{"compound": "cubic holmium polonide", "space_group": "Fm-3m, #225", "method": "r²SCAN+rVV10", "cell volume (8 atoms) [Å³]": 243.2}